Calculated properties

When trigonal CsMn$_{2}$SnCl$_{8}$ (space group #147) is calculated with r2SCAN+U+rVV10, the total magnetic moment per atom is 0.75 μB per atom. We ran DFT-r2SCAN on monoclinic LiAl$_{2}$H$_{7}$ (space group #15) and found that its total magnetic moment per atom is 0.00 μB per atom. We ran DFT-r2SCAN on monoclinic Ra$_{3}$TcO$_{6}$ (space group #12) and found that its total magnetic moment per atom is 0.00 μB per atom. When tetragonal Ce$_{2}$AgO$_{2}$Se$_{2}$ (space group #115) is calculated with DFT-r2SCAN, the total magnetic moment per atom is 0.14 μB per atom. We ran r2SCAN+rVV10 on HgTcF6 (space group C2/m) and found that its total magnetic moment per atom is 0.00 μB per atom. When Sc2Ni15Cu2 (space group R-3m) is calculated with DFT-r2SCAN, the total magnetic moment per atom is 0.36 μB per atom. We ran r2SCAN+U+rVV10 on triclinic RbBiMn$_{2}$Cl$_{8}$ (space group #2) and found that its total magnetic moment per atom is 0.00 μB per atom. We ran r2SCAN+rVV10 on triclinic CuInSn$_{2}$SiN$_{4}$ (space group #2) and found that its total magnetic moment per atom is 0.00 μB per atom. When orthorhombic Sc$_{3}$Ga$_{3}$Si (space group #44) is calculated with DFT-r2SCAN, the total magnetic moment per atom is 0.08 μB per atom. When a (0 1 0) slab of orthorhombic Zr$_{2}$CrN$_{3}$ (space group #71) (thickness t = 4.5 Å) is calculated with DFT-HSE06, the total magnetic moment per atom is 0.52 μB per atom. When cubic ordered PuSe$_{0.25}$S$_{0.75}$ (space group #221) ((001)-plane biaxial strain: +1.6%) is calculated with DFT-r2SCAN, the total magnetic moment per atom is 2.86 μB per atom. We ran r2SCAN+U+rVV10 on monoclinic CrBr$_{2}$·2H$_{2}$O (space group #12) and found that its total magnetic moment per atom is 0.44 μB per atom. We ran r2SCAN+rVV10 on rhombohedral CaTaN$_{2}$ (space group #166) and found that its total magnetic moment per atom is 0.00 μB per atom. When orthorhombic CsPtNpO$_{6}$ (space group #74) is calculated with DFT-r2SCAN, the total magnetic moment per atom is 0.01 μB per atom. We ran PBEsol+SOC on trigonal Mn$_{2}$Rh$_{3}$As (space group #164) and found that its total magnetic moment per atom is 1.58 μB per atom. When RbCoTaS3 (space group P21/m) is calculated with DFT-r2SCAN, the total magnetic moment per atom is 0.20 μB per atom. When monoclinic USe2Br2 (space group C2/m) is calculated with r2SCAN+rVV10, the total magnetic moment per atom is 0.00 μB per atom. When a (1 1 0) slab of monoclinic YNiF$_{5}$ (space group #15) (thickness t = 10.1 Å) is calculated with LDA+U (remark: not the ground state), the total magnetic moment per atom is 0.29 μB per atom. We ran DFT-PBEsol on monoclinic GdGa$_{3}$O$_{6}$ (space group #12) and found that its total magnetic moment per atom is 0.70 μB per atom. We ran r2SCAN+U+rVV10 on NaSrMnBr5 (space group C2/c) and found that its total magnetic moment per atom is 0.00 μB per atom. We ran DFT-r2SCAN on SrCo2NbN3 (space group P4/nmm) (remark: the magnetic order is undecided) and found that its total magnetic moment per atom is 0.29 μB per atom. When the (10-10) surface of Mn6Ge2P (space group P-62m) (21.9 Å film) is calculated with DFT-PBEsol, the total magnetic moment per atom is 1.18 μB per atom. We ran r2SCAN+U on triclinic Zn$_{2}$Mn$_{9}$O$_{13}$ (space group #2) and found that its total magnetic moment per atom is 0.00 μB per atom. When monoclinic Gd$_{2}$HgPtAl$_{8}$Ge$_{4}$ (space group #12) is calculated with DFT-r2SCAN, the total magnetic moment per atom is 0.89 μB per atom.